DFT results

When Y2Ni3Si2 [C2/m, monoclinic] is calculated with r2SCAN, the unit-cell volume (14 atoms) is 225.0 Å³ and the volume per atom is 16.07 Å³.
When Cu2B2S3Se [Pc, monoclinic] is calculated with PET-MAD-S 1.6 (machine-learned potential), the unit-cell volume (16 atoms) is 235.8 Å³.